First-principles data

[r2SCAN, harmonic, at constant volume] TiRh8Cu3Sn4 (space group Pm-3m), element: Sn: harmonic phonon specific heat C_ph at 298 K using the r2SCAN functional = 379 J/(mol K)
[r2SCAN, harmonic, at constant volume] Ge2K2O9Pb2 (space group Cmcm, no. 63): harmonic phonon specific heat C_ph at 298 K using the r2SCAN functional = 296 J/(mol K)
[r2SCAN, harmonic, at constant volume] IrSiTh (space group P6_3/mmc, no. 194): harmonic phonon specific heat C_ph at 298 K using the r2SCAN functional = 70.2 J/(mol K)
[r2SCAN, harmonic, at constant volume] Cu2HfSi2 (space group I4/mmm, no. 139): harmonic phonon specific heat C_ph at 298 K using the r2SCAN functional = 110.5 J/(mol K)
[r2SCAN, harmonic, at constant volume] Ca3F16Li8Mg (space group P4/nmm, no. 129): harmonic phonon specific heat C_ph at 298 K using the r2SCAN functional = 574 J/(mol K)
[r2SCAN, harmonic, at constant volume] BO4Ta (space group Pmma, no. 51): harmonic phonon specific heat C_ph at 298 K using the r2SCAN functional = 96.0 J/(mol K)
[r2SCAN, harmonic, at constant volume] NaS2Sc (space group R-3m, no. 166): harmonic phonon specific heat C_ph at 298 K using the r2SCAN functional = 90.8 J/(mol K)
[r2SCAN, harmonic, at constant volume] HfPtSn (space group F-43m, no. 216): harmonic phonon specific heat C_ph at 298 K using the r2SCAN functional = 72.0 J/(mol K)